Calculated properties

Within vdW-DF3-opt2, B11 TiAu is found to have a unit cell volume of 66.89 Å³ and a number of atoms in the cell of 4.

Within r²SCAN+U, KCrTi2O6 (space group C2/m) is found to have a volume of the conventional unit cell of 505.2 Å³ and a number of atoms in the cell of 40.

Sn2S3Te (space group Ima2) was studied in DFT (PBE), where its unit cell volume equals 641.5 Å³ and its number of atoms in the cell equals 24.

Within DFT (PBEsol), AgHF2 (space group P63/mmc) is found to have a unit cell volume of 110.5 Å³, a number of formula units Z of 2 and a volume per atom of 13.82 Å³.

Within RPBE, CSi3 (space group P-4m2) is found to have a unit cell volume (Z = 1) of 60.80 Å³.

ScIrGa4 (space group Cmcm) was studied in DFT (r2SCAN), where its unit cell volume equals 408.0 Å³ and its number of formula units Z equals 4.

Within DFT (PBEsol), tetragonal KNi2Se2 (space group I4/mmm) is found to have a volume of the unit cell (Z = 2) of 192.7 Å³.

tetragonal Mg4Zn4TeS7 (space group P-4m2) was studied in DFT (r2SCAN), where its conventional cell volume equals 354.9 Å³ and its number of formula units Z equals 1.

Within PET-OMat-S (machine-learned potential), orthorhombic TiWN2 (space group Pmm2) is found to have a unit-cell volume (4 atoms) of 39.98 Å³ and a volume per atom of 9.995 Å³.

orthorhombic YPd (space group Cmcm) was studied in MS-B86bl, where its unit cell volume (8 atoms) equals 180.0 Å³.

Within HSEsol, α-MnAs is found to have a unit-cell volume (Z = 2) of 71.88 Å³.

Within DFT (r2SCAN), tetragonal Y5Ni2Ag (space group I4/mcm) is found to have a volume of the conventional unit cell (Z = 4) of 769.6 Å³.